According to DFT (r2SCAN), monoclinic Mn$_{3}$Se$_{2}$Te$_{2}$ [C2/m] has an EFG V$_{zz}$ (Te) of -14.6 ×10²¹ V/m², an electric field gradient asymmetry η at the tellurium nucleus of 0.63, an EFG V$_{zz}$ (Se) of 4.39 ×10²¹ V/m² and an electric field gradient asymmetry η at the selenium nucleus of 0.10.
According to r2SCAN+rVV10, triclinic C$_{12}$H$_{17}$Cl$_{2}$NO$_{4}$ [P$\bar{1}$] has a hole eff. mass (5° from [111]) of 6.1 m_e, a hole eff. mass (16° from [1$\bar{1}$0]) of 24 m_e and a hole eff. mass (2° from [11$\bar{1}$]) of 44 m_e.
According to DFT (r2SCAN), monoclinic LiBrO$_{4}$·H$_{2}$O [C2/c] has a H–O nearest-neighbor distance of 0.97 Å, a Br–O nearest-neighbor distance of 1.62 Å and a Li–O nearest-neighbor distance of 2.08 Å.
At the DFT (r2SCAN) level, monoclinic AuBa$_{2}$Pd$_{2}$ [C2/m] shows a DOS at E$_{F}$ with SOC of 0.30 per eV per atom.